## intermetallic NbAu (space group Cmme)
PET-OMAD-S (machine-learned potential) results
Hill shear modulus: 29.45 GPa
VRH Young's modulus: 83.49 GPa
Poisson's ratio from the Hill-averaged bulk and shear moduli: 0.417
speed of sound (longitudinal, polycrystalline): 3.847 km s⁻¹
transverse elastic wave velocity in the polycrystal: 1.449 km s⁻¹
Debye temperature from elastic constants: 189.8 K

## rhodium palladium arsenide (RhPdAs) (space group P-62m)
PET-OMAD-S (machine-learned potential) results
Hill shear modulus: 48.70 GPa
VRH Young's modulus: 134.3 GPa
elastic stiffness constant C11: 263.5 GPa
elastic stiffness constant C12: 177.5 GPa
elastic stiffness constant C13: 153.5 GPa
elastic stiffness constant C33: 202.9 GPa

## Ag2ZnSnSe3Te (space group Cm)
PBEsol results
Hill shear modulus: 15.25 GPa
VRH Young's modulus: 41.73 GPa
Poisson's ratio from the Hill-averaged bulk and shear moduli: 0.368
speed of sound (longitudinal, polycrystalline): 3.525 km s⁻¹
transverse elastic wave velocity in the polycrystal: 1.609 km s⁻¹
Debye temperature from elastic constants: 180.1 K

## silver indium aluminum selenide (AgIn4AlSe8) (space group P-42m)
MACE-MPA-0+D3(BJ) (machine-learned potential) results
Hill shear modulus: 14.77 GPa
VRH Young's modulus: 38.75 GPa
elastic stiffness constant C11: 47.06 GPa
elastic stiffness constant C12: 29.00 GPa
elastic stiffness constant C13: 28.04 GPa
elastic stiffness constant C33: 44.62 GPa

## barium lanthanum tin oxide (BaLaSn2O6) (space group Fm-3m)
HSE06 results
Hill shear modulus: 71.43 GPa
VRH Young's modulus: 181.1 GPa
elastic stiffness constant C11: 243.1 GPa
elastic stiffness constant C12: 73.65 GPa
elastic stiffness constant C44: 63.72 GPa
Poisson's ratio from the Hill-averaged bulk and shear moduli: 0.268

## ordered Sn0.5Ge0.25Si0.25 (space group P-6m2)
SevenNet-l3i5 (machine-learned potential) results
Hill shear modulus: 19.15 GPa
VRH Young's modulus: 51.24 GPa
elastic stiffness constant C11: 78.73 GPa
elastic stiffness constant C12: 37.03 GPa
elastic stiffness constant C13: 38.78 GPa
elastic stiffness constant C33: 88.92 GPa

## strontium calcium iridium oxide (SrCaIr2O6) (space group C2/m), superlattice with a 2 + 2 repeat
SevenNet-l3i5 (machine-learned potential) results
Hill shear modulus: 61.63 GPa
VRH Young's modulus: 162.4 GPa
Poisson's ratio from the Hill-averaged bulk and shear moduli: 0.318
speed of sound (longitudinal, polycrystalline): 5.275 km s⁻¹
transverse elastic wave velocity in the polycrystal: 2.726 km s⁻¹
Debye temperature from elastic constants: 394.9 K

## Zr6Si2BC (space group Amm2), superlattice with a 2 + 2 repeat
PET-OMat-S (machine-learned potential) results
Hill shear modulus: 73.12 GPa
VRH Young's modulus: 186.3 GPa
Poisson's ratio from the Hill-averaged bulk and shear moduli: 0.274
speed of sound (longitudinal, polycrystalline): 6.300 km s⁻¹
transverse elastic wave velocity in the polycrystal: 3.516 km s⁻¹
Debye temperature from elastic constants: 448.2 K

## NaLi2Zr3Rh3Sn3 (space group Imm2)
PBEsol results
Hill shear modulus: 68.31 GPa
VRH Young's modulus: 174.6 GPa
maximum zone-centre vibrational frequency of the computational cell: 396.5 cm-1
excess enthalpy over a mechanical mixture of F-43m LiZrRhSn and F-43m NaZrRhSn: 4.996 meV/atom
Poisson's ratio from the Hill-averaged bulk and shear moduli: 0.278
speed of sound (longitudinal, polycrystalline): 5.261 km s⁻¹

## CaSiOSe2 (space group P212121)
r2SCAN results
Hill shear modulus: 24.87 GPa
VRH Young's modulus: 58.97 GPa
Poisson's ratio from the Hill-averaged bulk and shear moduli: 0.185
speed of sound (longitudinal, polycrystalline): 4.212 km s⁻¹
transverse elastic wave velocity in the polycrystal: 2.618 km s⁻¹

## RbKNa2MgZn3P4 (space group Cm)
PET-OMAD-S (machine-learned potential) results
Hill shear modulus: 19.02 GPa
VRH Young's modulus: 46.75 GPa
maximum zone-centre vibrational frequency of the computational cell: 339.9 cm-1
excess enthalpy over a mechanical mixture of Fmm2 K2Na2MgZn3P4 and Fmm2 Rb2Na2MgZn3P4: 2.558 meV/atom
Poisson's ratio from the Hill-averaged bulk and shear moduli: 0.229
speed of sound (longitudinal, polycrystalline): 4.089 km s⁻¹

## ordered In0.75Ga0.25S (space group Pm)
PET-OMAD-S (machine-learned potential) results
Hill shear modulus: 19.32 GPa
VRH Young's modulus: 47.74 GPa
maximum zone-centre vibrational frequency of the computational cell: 335.1 cm-1
excess enthalpy over a mechanical mixture of Pnnm InS and Pnnm GaS: 10.46 meV/atom
Poisson's ratio from the Hill-averaged bulk and shear moduli: 0.235
speed of sound (longitudinal, polycrystalline): 3.328 km s⁻¹

## MgP4O8 (space group P-1)
MACE-MPA-0 (machine-learned potential) results
Hill shear modulus: 17.85 GPa
VRH Young's modulus: 43.65 GPa
Poisson's ratio from the Hill-averaged bulk and shear moduli: 0.223
speed of sound (longitudinal, polycrystalline): 4.559 km s⁻¹
transverse elastic wave velocity in the polycrystal: 2.724 km s⁻¹
Debye temperature from elastic constants: 366.7 K

## intermetallic Fe4CoAl5 (space group P4/mmm)
EAM (force field) results
Hill shear modulus: 38.95 GPa
VRH Young's modulus: 102.0 GPa
elastic stiffness constant C11: 114.3 GPa
elastic stiffness constant C12: 78.32 GPa
elastic stiffness constant C13: 77.23 GPa
elastic stiffness constant C33: 108.7 GPa

## Cs4Ba3SrAs2Sb2 (space group Fmm2)
PET-OMAD-S+D3(BJ) (machine-learned potential) results
Hill shear modulus: 5.73 GPa
VRH Young's modulus: 15.35 GPa
maximum zone-centre vibrational frequency of the computational cell: 144.5 cm-1
excess enthalpy over a mechanical mixture of P4mm Cs2Sr2AsSb and P4mm Cs2Ba2AsSb: 3.410 meV/atom
Poisson's ratio from the Hill-averaged bulk and shear moduli: 0.339
speed of sound (longitudinal, polycrystalline): 2.265 km s⁻¹

## YInTi2O7 (space group Imma)
PET-OMat-S (machine-learned potential) results
Hill shear modulus: 73.83 GPa
VRH Young's modulus: 194.8 GPa
Poisson's ratio from the Hill-averaged bulk and shear moduli: 0.320
speed of sound (longitudinal, polycrystalline): 7.265 km s⁻¹
transverse elastic wave velocity in the polycrystal: 3.741 km s⁻¹
Debye temperature from elastic constants: 548.2 K